DFT-r2SCAN gives Dy4Ir7Sn6 [I4mm] a cell volume V of 692.2 Å³ and a number of atoms in the cell of 34.
DFT-PBEsol predicts that Pb₄ZnSe₂Te₃ [I4mm] has a cell volume V of 590.2 Å³ and a number of atoms in the cell of 20.
DFT-r2SCAN predicts that La₂Ni₇Al₃ [P2/m] has a cell volume V of 182.6 Å³ and a number of atoms in the cell of 12.
DFT-r2SCAN gives LaLuCu2O2Se2 [P4mm] a cell volume V (Z = 1) of 135.7 Å³.